1. hexagonal Sr$_5$AgAs$_3$ [#193]: HSE06 unit cell volume (Z = 2) 544.1 Å³